intermetallic MoRh$_2$Cu (space group Cmcm) by r2SCAN meta-GGA => volume of the unit cell 217.6 Å³, number of atoms in the cell 16
intermetallic Ta$_3$Mo$_4$ (space group R3m) by EAM (force field) => cell volume V (hexagonal axes) 346.8 Å³, number of atoms in the cell 21, volume per atom 16.51 Å³
Hf$_3$Nb$_3$C$_4$ (hafnium niobium carbide) (space group P3m1) by r2SCAN meta-GGA => unit cell volume (Z = 1) 142.5 Å³
δ-Pd$_2$Al$_3$ by HSE06 hybrid DFT => unit cell volume 79.39 Å³, number of atoms in the cell 5
Sr$_2$GaNbO$_6$ (strontium gallium niobium oxide) (space group I4/m) by r2SCAN meta-GGA => unit-cell volume 245.2 Å³, number of formula units Z 2
intermetallic YFe$_4$Sn$_6$ (space group I$\bar{4}$2m) by DFT (PBEsol) => cell volume (22 atoms) 406.7 Å³
PtCo$_2$Si$_6$ (platinum cobalt silicide) (space group Immm) by DFT (PBE) => cell volume V 250.9 Å³, number of atoms in the cell 18
Ti$_3$TaC$_2$N$_2$ (space group R$\bar{3}$m) by r2SCAN meta-GGA => cell volume (hexagonal axes, Z = 3) 241.9 Å³, volume per atom 10.08 Å³